Simulation summary

Task: estimate the r2SCAN meta-GGA result for the Mössbauer signal from 119Sn nuclei in LaPdAgSn2 (I-4m2).
Answer: isomer shift at Sn nuclei (CaSnO3 or SnO2 standard) 1.76 mm/s, quadrupole splitting (QS) at the Sn site -0.82 mm/s, EFG V_zz (Sn) 9.77 ×10²¹ V/m² and quadrupole asymmetry parameter for tin 0.22

Task: estimate the r2SCAN meta-GGA result for Hf(AsO4)F (C2/m) (evaluated at temperature T = 600 K).
Answer: intragrain lattice thermal conductivity along a for a grain size of 100 nm 2.3 W/m-K, single-grain lattice thermal conductivity κ_l (b axis, 100 nm grain) 2.1 W/m-K and lattice thermal conductivity κ_L of an individual 100 nm crystallite along the c axis 2.1 W/m-K

Q: What does GGA-PBEsol give for Hg2Zn3Se2Te3 (R3m)?
A: The volume per atom is 28.2 A^3/atom.

Task: estimate the r2SCAN meta-GGA result for MgCoSi3 (Cmmm).
Answer: ε_2^inter(0.5 eV) 40, ε_2^inter(0.75 eV) 29, ε_2^inter(1 eV) 28, ε_2^inter(1.25 eV) 22, ε_2^inter(1.5 eV) 16 and ε_2^inter(2 eV) 14

Task: estimate the r2SCAN meta-GGA result for Mg3PtIn (Pmmn).
Answer: mean Bader atomic volume of magnesium 7.2 Å^3, mean Bader atomic volume of platinum 41.8 Å^3 and mean Bader atomic volume of indium 38.5 Å^3

Task: estimate the r2SCAN meta-GGA result for LaAcNi2Sb2 (P-3m1).
Answer: ε_2^inter(0.5 eV) 4.7, ε_2^inter(0.75 eV) 19, ε_2^inter(1 eV) 24, ε_2^inter(1.25 eV) 20, ε_2^inter(1.5 eV) 16 and ε_2^inter(2 eV) 13

Task: estimate the r2SCAN meta-GGA result for SrSnF6 (Fm-3m).
Answer: E_above_hull 16 meV atom⁻¹, cohesive energy (E_coh) 4.61 eV per atom, ρ_calc 3.17 g/cc and formation energy with SOC -3.316 eV per atom

Q: What does r2SCAN+U shifted to the HSE06 gap give for Mn(PO4)(OH) (P-1)?
A: The RI at 589 nm (vibration direction 29° from b) is 2.15, the index of refraction at 20° to the a-axis for a wavelength of 589 nm is 2.22 and the n (λ = 589 nm, E at 39° to c) is 2.26.

Q: What does r2SCAN meta-GGA give for BaBOF3 (P21/c)?
A: The high-frequency dielectric constant is 2.42, the ionic part of the relative permittivity is 6.42, the index of refraction is 1.56, the optical birefringence is 0.018, the sub-bandgap reflectance is 0.047 and the electronic dipole polarizability is 5.96 Å³ per formula unit.

Q: What does r2SCAN+rVV10 with HSE06 band edges give for the Sn self-interstitial in ZrSnF6 (P2/c) (defect formation energy minimized over growth conditions)?
A: The formation energy ΔE_f with the Fermi level at the center of the bandgap is 2.16 eV.

Q: What does r2SCAN+rVV10 with HSE06 band edges give for P63/mmc InGaO3(0001) on P-6m2 InSe(0001)?
A: The valence band discontinuity ΔE_v (positive if higher in InGaO3) is -1.33 eV and the conduction band discontinuity ΔE_c (positive if higher in InGaO3) is 0.86 eV.

Q: What does r2SCAN meta-GGA give for Ca2MnNi4As3 (P-4m2)?
A: The average Bader charge of Ca is 1.39 e, the average Bader charge of Mn is 0.57 e, the average Bader charge of Ni is -0.27 e and the average Bader charge of As is -0.76 e.

Task: estimate the GGA-PBEsol result for Cs3FI2 (P-3m1).
Answer: low-frequency dielectric constant 9.5

Task: estimate the r2SCAN+rVV10 result for amorphous Sb25Ge10Se55S10 (remark: a learned potential made the glass).
Answer: harmonic lattice specific heat C_V at 500 K 0.290 J/(g K) and harmonic lattice specific heat C_V at 600 K 0.292 J/(g K)

Q: What does r2SCAN+U give for strontium iron tungstate (P-1)?
A: The E_above_hull is 0.0 meV atom⁻¹ and the ρ_calc is 6.70 g/cc.

Q: What does GGA-PBEsol give for VPd6In (P4/mmm)?
A: The lowest q = 0 optical phonon frequency ν_opt (minus sign if imaginary) is 93.41 cm⁻¹.